First-principles data

Crystal; Space group; Functional; Remark; Result
Cu3HfO5; P2_1; DFT (r2SCAN); -; magnetic moment per formula unit 0.00 μB
FePt; Pmma; DFT (r2SCAN); -; total magnetic moment 3.63 μB per formula unit
WV3O8; P2/m; SCAN; another spin order may be lower; net magnetic moment 4.15 μB per formula unit
CrFeBr4; Cm; DFT-LDA; another spin order may be lower; net moment m per formula unit 7.87 Bohr magnetons
IrZn2Sb; P4_12_12; r²SCAN+rVV10; -; total spin moment 0.00 μB per formula unit
Er2PdAg; P4/mmm; DFT (PBEsol); another spin order may be lower; total magnetic moment per formula unit 4.91 μB
YCo2Zn; R3m; HISS; another spin order may be lower; magnetic moment 3.04 μB per formula unit
EuTiCr3As5; P6_3/mmc; DFT (r2SCAN); -; net magnetic moment 0.00 μB/formula unit
NaEuS2; R-3m; DFT (r2SCAN); the magnetic order is undecided; magnetic moment 6.0 μB per formula unit
Li6Mg2Ta5Sb5O30; P1; DFT (r2SCAN); -; magnetic moment 0.00 μB per formula unit
Ba2MnTaO6; I4/mmm; r²SCAN+U; -; total magnetic moment 0.00 μB/formula unit
BaAg2PbS3; P2_1/c; r²SCAN+rVV10; -; total magnetic moment per formula unit 0.00 μB